Simulation summary

We ran DFT (r2SCAN) on a neutral vacant Cu site (Va_Cu) in AuCu2Mg2Sc2Zn in P-4m2, No. 115 (1a position, fractional coordinates 0, 0, 0, copper-rich environment) and found that its E_f (unrelaxed) is 0.65 eV and its Δμ_tot is 0.0 μ_B. We ran DFT (r2SCAN) on a neutral vacant Hf site (Va_Hf) in CoGa2Hf6 in P-62m, No. 189 (Wyckoff site 3g, x = 0.75, y = 0, z = 0.5, hafnium-rich environment) and found that its E_f (unrelaxed) is 3.52 eV. When a neutral V vacancy in β-Cu2V2O7 in C2/c (V-rich) is calculated with DFT (r2SCAN), the E_f (unrelaxed) is 15.49 eV and the Δμ_tot is 1 μ_B. When a neutral O vacancy in LiTaO3 in P-1 (site 2i at 0.46 0.76 0.11, O-rich) is calculated with DFT (r2SCAN), the E_f (unrelaxed) is 6.38 eV and the Δμ_tot is 0.0 μ_B. We ran DFT (r2SCAN) on a neutral vacant Si site (Va_Si) in beta-iron disilicide (Wyckoff site 16g, x = 0.13, y = 0.23, z = 0.45, silicon-rich environment) and found that its E_f (unrelaxed) is 3.31 eV and its Δμ_tot is 0.0 μ_B. When a neutral vacant Ba site (Va_Ba) in ThCr2Si2-type As2BaRu2 (Ba-rich chemical potentials) is calculated with DFT (r2SCAN), the E_f (unrelaxed) is 3.44 eV and the Δμ_tot is 0.0 μ_B. When a neutral Al vacancy in Al5C3N in P63/mmc (site 4f at 1/3 2/3 0.05, Al-rich) is calculated with DFT (r2SCAN), the E_f (unrelaxed) is 6.27 eV. We ran r²SCAN+rVV10 on a neutral vacant Zn site (Va_Zn) in As2Ba2Zn in Ibam, No. 72 (Zn-rich chemical potentials) and found that its E_f (unrelaxed) is 2.26 eV and its Δμ_tot is 0.0 μ_B. We ran DFT (r2SCAN) on a neutral vacant Sn site (Va_Sn) in Remeika phase Ir4Sn13Sr3 (2a position, fractional coordinates 0, 0, 0, tin-rich environment) (remark: Another defect let the crystal relax to a form that is 3 meV per atom lower, so the crystal may be unstable, though in a metal so small a gain may come from the sampling of k-points) and found that its E_f (unrelaxed) is 0.15 eV and its Δμ_tot is 0.0 μ_B. When a neutral B vacancy in MnB4 in Pnnm (site 4g at 0.23 0.68 0, B-rich) is calculated with DFT (r2SCAN), the E_f (unrelaxed) is 1.75 eV and the Δμ_tot is 0.5 μ_B. When a neutral vacant Mg site (Va_Mg) in GeMgSr in Pnma, No. 62 (Mg-rich chemical potentials) is calculated with DFT (r2SCAN), the E_f (unrelaxed) is 1.83 eV and the Δμ_tot is 0.0 μ_B. We ran r²SCAN+rVV10 on a neutral vacant Zn site (Va_Zn) in zinc tin antimonide in I-42d, No. 122 (Zn-rich chemical potentials) and found that its E_f (unrelaxed) is 1.81 eV and its Δμ_tot is 0.0 μ_B.